Simulation summary

We ran r2SCAN+rVV10 on Sc15In16ZrS48 in P1 and found that its total magnetic moment per formula unit is 0.00 μB.
When Mg3N2 in Pmma is calculated with r2SCAN+rVV10, the total magnetic moment is 0.00 μB/formula unit.
When Co6Pd14Sb7 in R-3 is calculated with PBE (remark: another spin order may be lower), the total magnetic moment per formula unit is 7.3 Bohr magnetons.
When K3Na3CaMn12Ga4As12Te4 in P-3m1 is calculated with r2SCAN, the magnetic moment is 0.00 μB per formula unit.